| Compound | Symmetry | System | Method | Remark | Result |
|---|---|---|---|---|---|
| AlAsO3 (aluminum arsenite) | R-3 | holes | HSE06 + spin-orbit coupling | - | Seebeck coefficient α for a doping density of 1e+18/cm³ at 900 K 652 uV/K; Seebeck coefficient α for a doping density of 1e+19/cm³ at 900 K 455 uV/K; Seebeck coefficient α for a doping density of 1e+20/cm³ at 900 K 262 uV/K; Seebeck coefficient α for a doping density of 1e+21/cm³ at 900 K 107 uV/K |
| ScNbO4 | Pnc2 | holes | r²SCAN + spin-orbit coupling | The holes are so heavy that they may hop rather than move in bands, which the calculation assumes | Seebeck coefficient α for a doping density of 1e+18/cm³ at 900 K 879 uV/K; Seebeck coefficient α for a doping density of 1e+19/cm³ at 900 K 680 uV/K; Seebeck coefficient α for a doping density of 1e+20/cm³ at 900 K 482 uV/K; Seebeck coefficient α for a doping density of 1e+21/cm³ at 900 K 285 uV/K |
| WMo2Te4Se2 | P3m1 | free carriers (electrons) | r²SCAN + spin-orbit coupling | The undoped crystal's own electrons and holes change the coefficient by 10 μV/K or more up to 10¹⁸ per cm³ at 600 K and up to 10¹⁹ at 900 K, and the second set's often at heavier doping and lower temperature too. Those values hang on the gap, and on giving electrons and holes the same relaxation time. r2SCAN usually makes a gap too narrow. HSE06 gives these bands a gap of 0.71 eV | Seebeck coefficient α for a doping density of 1e+18/cm³ at 900 K -220 uV/K; Seebeck coefficient α for a doping density of 1e+19/cm³ at 900 K -279 uV/K; Seebeck coefficient α for a doping density of 1e+20/cm³ at 900 K -178 uV/K |
| SrCaO2 | P4/mmm | free carriers (electrons) | HSE06 + spin-orbit coupling | - | Seebeck coefficient α for a doping density of 1e+18/cm³ at 900 K -664 uV/K; Seebeck coefficient α for a doping density of 1e+19/cm³ at 900 K -466 uV/K; Seebeck coefficient α for a doping density of 1e+20/cm³ at 900 K -272 uV/K; Seebeck coefficient α for a doping density of 1e+21/cm³ at 900 K -105 uV/K |
| AuF (gold(I) fluoride) | P2_1/m | free carriers (electrons) | HSE06 + spin-orbit coupling | - | Seebeck coefficient α for a doping density of 1e+18/cm³ at 900 K 107 uV/K; Seebeck coefficient α for a doping density of 1e+19/cm³ at 900 K 89 uV/K; Seebeck coefficient α for a doping density of 1e+20/cm³ at 900 K -123 uV/K; Seebeck coefficient α for a doping density of 1e+21/cm³ at 900 K -184 uV/K |
| Bi14O16(SeO4)5 | C2 | holes | HSE06 | The holes are so heavy that they may hop rather than move in bands, which the calculation assumes | Seebeck coefficient α for a doping density of 1e+18/cm³ at 900 K 809 uV/K; Seebeck coefficient α for a doping density of 1e+19/cm³ at 900 K 611 uV/K; Seebeck coefficient α for a doping density of 1e+20/cm³ at 900 K 412 uV/K; Seebeck coefficient α for a doping density of 1e+21/cm³ at 900 K 215 uV/K |
| CaCu4As2 | R-3m | holes | HSE06 + spin-orbit coupling | - | Seebeck coefficient α for a doping density of 1e+18/cm³ at 900 K -26 uV/K; Seebeck coefficient α for a doping density of 1e+19/cm³ at 900 K -26 uV/K; Seebeck coefficient α for a doping density of 1e+20/cm³ at 900 K -26 uV/K; Seebeck coefficient α for a doping density of 1e+21/cm³ at 900 K -20 uV/K |
| ScGaO3 | R-3 | holes | HSE06 + spin-orbit coupling | - | Seebeck coefficient α for a doping density of 1e+18/cm³ at 900 K 890 uV/K; Seebeck coefficient α for a doping density of 1e+19/cm³ at 900 K 692 uV/K; Seebeck coefficient α for a doping density of 1e+20/cm³ at 900 K 494 uV/K; Seebeck coefficient α for a doping density of 1e+21/cm³ at 900 K 296 uV/K |
| beta-magnesium sulfate | - | free carriers (electrons) | HSE06 + spin-orbit coupling | - | Seebeck coefficient α for a doping density of 1e+18/cm³ at 900 K -548 uV/K; Seebeck coefficient α for a doping density of 1e+19/cm³ at 900 K -351 uV/K; Seebeck coefficient α for a doping density of 1e+20/cm³ at 900 K -167 uV/K |
| InSeS | P2_1/c | holes | r²SCAN + spin-orbit coupling | - | Seebeck coefficient α for a doping density of 1e+18/cm³ at 900 K 736 uV/K; Seebeck coefficient α for a doping density of 1e+19/cm³ at 900 K 538 uV/K; Seebeck coefficient α for a doping density of 1e+20/cm³ at 900 K 342 uV/K; Seebeck coefficient α for a doping density of 1e+21/cm³ at 900 K 161 uV/K |
| SrCa3Sn2 | Pmc2_1 | holes | HSE06 + spin-orbit coupling | - | Seebeck coefficient α for a doping density of 1e+18/cm³ at 900 K -30 uV/K; Seebeck coefficient α for a doping density of 1e+19/cm³ at 900 K 309 uV/K; Seebeck coefficient α for a doping density of 1e+20/cm³ at 900 K 201 uV/K; Seebeck coefficient α for a doping density of 1e+21/cm³ at 900 K 72 uV/K |
| NiPd3S4 | P4_2/m | free carriers (electrons) | HSE06 + spin-orbit coupling | - | Seebeck coefficient α for a doping density of 1e+18/cm³ at 900 K -570 uV/K; Seebeck coefficient α for a doping density of 1e+19/cm³ at 900 K -397 uV/K; Seebeck coefficient α for a doping density of 1e+20/cm³ at 900 K -206 uV/K; Seebeck coefficient α for a doping density of 1e+21/cm³ at 900 K -85 uV/K |